DFT results

At the r²SCAN level, a (001)-oriented surface of Ti₂MoC₃ (space group #62) (4.6 Å thin film) shows a computed electronic band gap of 0.00 eV.

At the r²SCAN with HSE06 band edges level, Be on B's site in Na2Ca3B5O8(SO4)2(OH)2Cl (space group C2/c) (site 4e at 0 0.81 0.25) (remark: further charges may be stable) shows an emission FWHM at 300 K for electron capture in charge state 0 of 0.94 eV.

According to HSE06, sanbornite (BaSi₂O₅) has a high-frequency dielectric constant of 2.50, a refractive index (RI) of 1.58, a double refraction of 0.027, a reflectance R (hν < Eg) of 0.051 and an electronic polarizability of 10.1 Å³ per formula unit. Experiment gives BaSi2O5 (Pnma) a refractive index of 1.617 (sanbornite (β, orthorhombic), at 589 nm, single value for biaxial crystal).

At the HSE06 level, Li₈CeS₆ (space group #148) shows a computed smallest valence-to-conduction band separation at the same k-point of 2.69 eV and a computed Eg^SOC of 2.49 eV.

At the r²SCAN with HSE06 band edges level, a N substitutional on O (NO) in SrCa₃O₄ (space group #221) (Wyckoff position 1b at (0.5, 0.5, 0.5), most favourable chemical potential limit for the defect) shows an E_f(q = 0, EF = E_VBM) of 1.08 eV and an E_f(q = -1, EF = E_VBM) of 3.20 eV.

According to r²SCAN, the (001) surface of V5B12 (space group C2/m) has an E_vac − EF of 6.53 eV.

According to r²SCAN with HSE06 band edges, F on O's site in YAB (YAl3(BO3)4) (space group R32) (site 9e at 0.15 0 0.5, in the growth that favours it most) (remark: further charges may be stable) has an E_f(q = +1, EF = E_VBM) of -2.78 eV, an E_f(q = 0, EF = E_VBM) of 2.92 eV and an E_f(q = -1, EF = E_VBM) of 8.61 eV.

According to r²SCAN, RbTlAgF6 (space group C2) has an E_above_hull of 59 meV atom⁻¹, a cohesive energy of 3.21 eV per atom, a theoretical density of 4.75 g cm⁻³ and a formation energy E_f calculated with spin–orbit coupling (SOC) of -1.978 eV per atom.

At the r²SCAN level, CaMg₂Ga₁₀ (space group #69) shows a Ca 3d PDOS at EF (states/eV/Ca atom) of 0.27, a Ga 4s PDOS at EF (states/eV/Ga atom) of 0.12 and a Ga 4p PDOS at EF (states/eV/Ga atom) of 0.29.

At the r²SCAN level, Ni₃TeO₆ (space group #146) shows a longitudinal sound speed cl of 6.84 km s⁻¹, a transverse speed of sound of 3.66 km s⁻¹ and a θD of 559 K.

According to r²SCAN+U, Mn₃O₅F (space group #2) (remark: metallic, and in good metals electrons carry most of the heat) has a Pugh's ratio B/G of 2.18, a longitudinal wave velocity of 8.14 km s⁻¹, a vt of 4.34 km s⁻¹, an average acoustic velocity of 4.85 km s⁻¹, a θD of 674 K and a minimum lattice thermal conductivity of 2.0 W/(m K).

At the phonons at Γ and the response to a field (r²SCAN) level, Mg2ZnO3 (space group Immm) (temperature: 300, bands: hse06, carriers: electrons, doping: 19) shows a DC dielectric constant specified in the AMSET settings of 13.2 and an effective energy of the polar optical phonons of 75 meV.

At the LAK level, GdAg₂ (space group #139) (remark: in its own antiferromagnetic order) shows a total magnetic moment per atom of 0.00 μB/atom.

At the HISS level, the (100) surface of MgZn5O6 (space group C2/m) (6.4 Å film) shows a computed Eg^dir of 3.401 eV.

According to r²SCAN+rVV10 shifted to the HSE06 gap, C12H32S2Si4 (space group P-1) has a long-wavelength refractive index of 1.68, a high-frequency dielectric constant of 2.82, a n(589 nm) of 1.70, a long-wavelength Δn of 0.062, a Δn at 589 nm of 0.066 and a constringence of 42.

At the r²SCAN shifted to the HSE06 gap level, SrLaNpO₆ (space group #163) shows a long-wavelength refractive index of 2.06, a high-frequency dielectric constant of 4.25, a n(589 nm) of 2.13, a long-wavelength Δn of 0.094, a Δn at 589 nm of 0.100 and a constringence of 18.

According to HSE06 + spin-orbit coupling, ScNbCo₂Bi₂ (space group #31) has an undoped Seebeck coefficient at 600 K of 73 uV/K.

At the r²SCAN+rVV10 level, a (1̄11)-oriented surface of C₄H₁₄Br₄N₂Pb (space group #2) (terminated by Br over HBr) shows a computed surface band gap of 2.88 eV.

At the r²SCAN level, TlCo₃S₃ (space group #148) (treated as non-magnetic) shows a volume per atom of 18.5 Å³/atom.

At the r²SCAN+rVV10 level, PdSiTe4 (space group C2/m) shows a nearest-neighbour Si–Te distance of 2.66 Å and a nearest-neighbour Pd–Te distance of 2.69 Å.

At the r²SCAN+rVV10 with HSE06 band edges level, Br on S's site in Cs2Ba3Cu2Sb2S10 (space group C2/m) (site 8j at 0.17 0.26 0.23, in the growth that favours it most) (remark: further charges may be stable) shows an E_f(q = +1, EF = E_VBM) of 0.26 eV and an E_f(q = -1, EF = E_VBM) of 2.14 eV.

According to LDA, stannite Cu₂CdGeS₄ (remark: doubtful: it includes the strain energy of another functional's geometry) has an E_f of -0.51 eV per atom.

At the r²SCAN+rVV10 level, the (10-2) surface of BiScS3 (space group P21/m) (ending in S over ScS, from the bulk band edges) shows a surface ionization potential (IP) of 5.56 eV.

At the r²SCAN level, La2Si2O7 (space group P1) shows a cv at 298 K of 0.431 J/g·K.

According to HSE06, Nd₂O₂(O₂) (space group #12) has a κL along a at 300 K (HSE06, BTE) of 10.77 W/(m K), a bb component of the lattice thermal conductivity tensor at 300 K (BTE with HSE06 force constants) of 11.06 W/(m K), a lattice thermal cond. κ_latt ∥ c (T = 300 K, HSE06, Boltzmann eq.) of 8.01 W/(m K), a phonon mean-free-path at a normalised accumulated thermal conductivity of 0.5 at 300 K (Peierls–Boltzmann equation, HSE06) of 34.3 nm, an isotropic average of κl at 300 K in the absence of isotopic disorder (HSE06 Boltzmann transport calculation) of 10.16 W/(m K) and a four-phonon scattering rate normalized to the total rate for heat-carrying phonons at 300 K (BTE at the HSE06 level) of 5.1 %.

At the r²SCAN+DMFT at 600 K with J = 0.3 eV and a fixed double counting level, Mn₃Co₄Ge (space group #139) (j: 0.3, double counting: fixed, bands: r2scan, kelvin: 600) shows a magnetic-ion character at the poorer band edge in DMFT, set to 0 if gapless or if a wide band determines the gap of 0.00 %.

According to r²SCAN, CaLaPt₂ (space group #38) has a lightness in the CIE L*a*b* color space of 74, an a* value of 0.00, a CIELAB b* of -2 and a chroma (C*ab) of 2.

At the r²SCAN level, Mg₆AuGa₂ (space group #189) shows a DOS(EF) (with SOC) of 0.36 per eV per atom.

At the r²SCAN+U level, AgCoF₄ (space group #14) shows a ⟨q_Bader⟩(Ag) of 0.90 e, a ⟨q_Bader⟩(Co) of 1.96 e and a ⟨q_Bader⟩(F) of -0.71 e.

At the r²SCAN+D3(BJ) level, C₁₂H₁₂S₄ (space group #14) (pressure: 2 GPa) (remark: without LO-TO splitting) shows an ω_max(Γ) of 3130 cm⁻¹.

At the r²SCAN level, UFe₈Al₄ (space group #139) shows a ρλ figure of merit along the worst transport axis of 19.4 ×10⁻¹⁶ Ω m² and a spin polarization of the current of 52 %.

At the r²SCAN's bands fitted to HSE06's (with spin-orbit coupling) level, NaAlSn₅ (space group #1) (temperature: 900, bands: hse06, carriers: holes, doping: 19) shows a HSE06+SOC band gap of the bands used of 0.76 eV.